Simulation summary

formula	symmetry	theory	remark	result
Ni5 Sb1	C2/m, no. 12	DFT-r2SCAN	the magnetic order is undecided	total spin moment 0.00 μB/formula unit
Cu1 Mg14 Mn1	P-6m2, no. 187	DFT-r2SCAN	-	magnetic moment per formula unit 3.96 μB
Cr1 O2 Sr1	P4/mmm, no. 123	PBE0	-	magnetic moment 0.00 μB per formula unit
Sb2 Sn1 Te3	P-3m1, no. 164	vdW-DF-cx	-	total magnetization per formula unit 0.00 Bohr magnetons